DFT-r2SCAN gives LaZnGa3 [I4mm] an E above hull of 0.0 meV per atom, a cohesive energy Ec of 3.37 eV atom⁻¹, a density of states at the Fermi level of 0.25 per eV per atom, a bare linear specific-heat coefficient γb of 2.90 mJ/(mol K²) and a mass density of 6.92 g/cm³.